Computed values

1. Ca2HfNbAs4 (P2/m): DFT (r2SCAN) interband contribution to ε_2 at 3 eV 9.2, interband contribution to ε_2 at 5 eV 11
2. BiGaHfO5 (bismuth gallium hafnium oxide) (C2/c, no. 15): DFT (r2SCAN) computed band gap E_g 2.39 eV
3. P63/mmc BaAgSb(0001) on P63/mmc WSe2(0001): r2SCAN+rVV10 with HSE06 band edges valence-band edge of BaAgSb above that of WSe2 1.63 eV, conduction-band edge of BaAgSb above that of WSe2 0.568 eV
4. Be2Ge2PSbAs2 (P1, no. 1), P1 chemical order, 58% hetero-pairs: hybrid DFT (HSE06) computed band gap E_g 0.44 eV
5. Sn7C (P-43m), +1.5% shear strain between [001] and [110]: DFT-PBEsol softest optical mode frequency at q = 0 (negative if unstable) 35.35 cm⁻¹
6. NaTa3Ir3CuSnGeSb2 (R3m, no. 160), temperature: 300: Boltzmann equation in PET-MAD, on a structure that the potential relaxed and DFT didn't relative coherence contribution to the lattice thermal conductivity at 300 K (BTE, machine-learned potential) 1.51 %, MLIP-BTE ratio of four-phonon to total scattering for heat-conducting modes at T = 300 K 5.0 %, κ-weighted median phonon MFP (MLIP, BTE, 300 K) 30.7 nm, κ_L along a at 300 K (MLIP, BTE) 7.45 W/m-K, κ_lat along the b axis at 300 K from the phonon Boltzmann equation with a machine-learned potential 7.45 W/m-K, lattice thermal conductivity along [001] at 300 K obtained by solving the BTE with MLIP force constants 1.93 W/m-K
7. Zr2CrZn16 intermetallic (R3m, no. 160): DFT (r2SCAN) principal component of the electric field gradient at the chromium site -0.69 ×10²¹ V/m², chromium electric field gradient (EFG) asymmetry parameter 0.00, Cr quadrupolar coupling constant C_Q (absolute value) 2.52 MHz, highest zero-field quadrupole resonance frequency of the Cr nuclei 1.26 MHz
8. Y2AgAl8 intermetallic (P4/mmm, no. 123): DFT (r2SCAN) nearest-neighbour Ag–Al distance 2.61 Å, minimum Al–Al interatomic distance 2.92 Å, nearest-neighbour Y–Al distance 2.98 Å
9. LiNaAl2S4 (lithium sodium aluminum sulfide) (I-4, no. 82): DFT (r2SCAN) formation enthalpy -1.45 eV/atom
10. W5Mo6Al intermetallic (Immm, no. 71): DFT (r2SCAN) real dielectric function ε_1(633 nm) 1.4, absorptive part ε_2 of the complex permittivity for 633 nm light 29
11. Sc2NiPtBi2 intermetallic (Pm, no. 6): DFT (r2SCAN) number of electrons in occupied 3d states per Sc atom 1.8, occupied Sc 3d band center relative to the valence band maximum -2.48 eV, number of electrons in occupied 3d states per Ni atom 9.0, occupied Ni 3d band center relative to the valence band maximum -2.23 eV, number of electrons in occupied 5d states per Pt atom 9.0, occupied Pt 5d band center relative to the valence band maximum -4.07 eV
12. Y5ScIr6 intermetallic (Cmmm, no. 65), 193Ir Mössbauer spectrum: DFT (r2SCAN) mean isomer shift δ with respect to metallic iridium 1.29 mm/s
13. Pd2BiTe (palladium bismuth telluride) (P-6m2, no. 187): DFT (r2SCAN) (remark: metallic, and in good metals electrons carry most of the heat) bulk-to-shear modulus ratio 3.82, speed of longitudinal sound waves 3.67 km/s, v_t 1.62 km/s, average speed of sound 1.82 km/s, Debye temperature (Θ_D) 193 K, amorphous limit of the lattice thermal conductivity 0.49 W/m-K
14. Zr6TiN6H2 (R3m, no. 160): DFT (r2SCAN) crystallographic density D_x 6.77 g/cc, decomposition energy (negative if stable) 41 meV/atom, atomisation energy per atom 6.46 eV/atom, electronic density of states at the Fermi level N(E_F) 0.15 per eV per atom
15. WMo3Te2Se2S4 (P3m1, no. 156): r2SCAN+rVV10 interband contribution to ε_2 at 0.5 eV 0.02, interband contribution to ε_2 at 0.75 eV 0.07, interband contribution to ε_2 at 1 eV 1.5, interband contribution to ε_2 at 1.25 eV 3.0, interband contribution to ε_2 at 1.5 eV 4.4, interband contribution to ε_2 at 2 eV 8.5
16. Sb2Te5 (C2/m): hybrid DFT (HSE06) computed band gap E_g 0.64 eV
17. calcium-ferrite-type CaCo2O4, Ni-for-Co substitution, Wyckoff position 4c at (0.06, 0.25, 0.39): r2SCAN with HSE06 band edges (+1/0) defect level above the top of the valence band 1.32 eV, donor ionization energy (+1/0) 2.24 eV, acceptor ionization energy (0/-1) 1.75 eV, (0/-1) defect level below the bottom of the conduction band 1.81 eV
18. La4SnTe2Se (P2/m, no. 10): r2SCAN+rVV10 single-crystal elastic constant C11 99.2 GPa, single-crystal elastic constant C12 30.8 GPa, single-crystal elastic constant C13 46.8 GPa, single-crystal elastic constant C22 101 GPa, single-crystal elastic constant C23 47.4 GPa, single-crystal elastic constant C33 84.2 GPa
19. Ca4Zn3Ga (R-3m): DFT (r2SCAN) Ca 3d PDOS at E_F (states/eV/Ca atom) 0.62, Zn 3d PDOS at E_F (states/eV/Zn atom) 0.006, Ga 4s PDOS at E_F (states/eV/Ga atom) 0.025, Ga 4p PDOS at E_F (states/eV/Ga atom) 0.66
20. černýite (Cu2CdSnS4): DFT (r2SCAN) specific heat (300 K) 0.382 J g⁻¹ K⁻¹
21. LiCo2O4 (P2/m): r2SCAN+U highest phonon frequency ω_max 703 cm⁻¹, highest LO phonon frequency at Γ 690 cm⁻¹, phonon band centre 433 cm⁻¹, θ_D (from mean phonon frequency) 830 K, maximum phonon gap 0 cm⁻¹, vibrational energy at 0 K 80.4 meV/atom
22. ZrTiZnIn (P4mm): DFT (LDA) electronic density of states near the Fermi level (within about 0.2 eV) 0.868 states/eV per atom, average Fermi velocity 2.607 10⁵ m/s
23. Ca4Ir8P7 (calcium iridium phosphide) (P2_1/m, no. 11): DFT (r2SCAN) ħω_p 2.29 eV, v_F,rms 2.81 ×10⁵ m/s, ρ_0λ product 29.1 ×10⁻¹⁶ Ω m², ω_p,min 1.33 eV, largest principal plasma frequency 3.13 eV, ρλ along the most favorable axis 17.3 ×10⁻¹⁶ Ω m²
24. Ba3Ga2Te6 (barium gallium telluride) (C2/c, no. 15): r2SCAN+rVV10 principal component of the electric field gradient at the gallium site -3.46 ×10²¹ V/m², gallium electric field gradient (EFG) asymmetry parameter 0.85, Ga quadrupolar coupling constant C_Q (absolute value) 14.3 MHz, highest zero-field quadrupole resonance frequency of the Ga nuclei 7.96 MHz
25. Sr3SiO5 (I4/mcm): DFT (r2SCAN) energy above the hull (EAH) 11 meV/atom, atomisation energy per atom 5.91 eV/atom, crystallographic density D_x 4.83 g/cc
26. BaSb2O6 (P-31m, no. 162), gap: HSE06, wavelength: 589, thickness: 500: r2SCAN with independent particles and HSE06's gap, at 589 nm real part of the refractive index at 589 nm (provided the direct gap exceeds the photon energy) 1.80, birefringence at 589 nm (if below the direct band gap) 0.031
27. P2_12_12_1 BaGeO3(001) with a Fm-3m ZrC(100) overlayer: r2SCAN+rVV10 shortest nearest-neighbour distance across the interface 2.27 Å, interface dipole 2.30 eV
28. AgIrF6 (silver iridium fluoride) (I-4m2, no. 119): r2SCAN + SOC (remark: may be wrong, to judge by measurements) magnetocrystalline anisotropy coefficient -157 MJ/m³, magnetic anisotropy energy (MAE) -120 meV per magnetic atom
29. Ba2LaGaTe5 (P-1): hybrid DFT (HSE06) computed band gap E_g 1.65 eV
30. Zn3BeTe4 (zinc beryllium telluride) (P-43m, no. 215): DFT (r2SCAN) crystallographic density D_x 5.50 g/cc, decomposition energy (negative if stable) 12 meV/atom, atomisation energy per atom 2.69 eV/atom
31. ZrBe5 intermetallic (P6/mmm, no. 191): DFT (r2SCAN) resistivity × MFP, worst axis 20.7 ×10⁻¹⁶ Ω m²
32. AgCu2PS4 (Pmn21): DFT (r2SCAN) u_rms(Ag) along a at 298 K 0.167 Å, r.m.s. amplitude of vibration of silver parallel to the b axis at 298 K 0.164 Å, rms displacement of Ag along c at 298 K 0.132 Å, u_rms(Cu) along a at 298 K 0.125 Å, r.m.s. amplitude of vibration of copper parallel to the b axis at 298 K 0.133 Å, rms displacement of Cu along c at 298 K 0.121 Å